Computed values

Task: estimate the r²SCAN result for Ca$_{2}$AgZn (space group P2$_{1}$/m).
Answer: unit cell volume (8 atoms) 212.5 Å³ and volume per atom 26.56 Å³

Q: What does MACE-MPA-0 (machine-learned potential) give for Nb$_{3}$Co$_{4}$Al (space group P4/mmm)?
A: The conventional cell volume is 109.6 Å³ and the number of atoms in the cell is 8.